Task: estimate the SevenNet-l3i5 (machine-learned potential) result for YTlSSe (P-6m2).
Answer: volume of the conventional unit cell 225.1 Å³ and number of formula units Z 2